1. tetragonal ordered Ge0.75Sn0.25Te [I-42m]: MGGAC electronic density of states near the Fermi level (within about 0.2 eV) 0.423 states/eV per atom